* NbVSi2 (Cmmm): PBE volume of the conventional unit cell (Z = 2) 115.9 Å³
* NbMgI$_4$ (R-3m, rhombohedral): r2SCAN+D3(BJ) volume of the unit cell (hexagonal axes, 18 atoms) 569.3 Å³, volume per atom 31.63 Å³
* Ga$_3$Ni$_4$MgCa$_2$ (P-4m2, tetragonal): SevenNet-0 (machine-learned potential) volume of the unit cell (10 atoms) 171.9 Å³
* IrFeYSi$_2$ (I-4m2, tetragonal): r2SCAN+rVV10 cell volume 155.4 Å³, number of atoms in the cell 10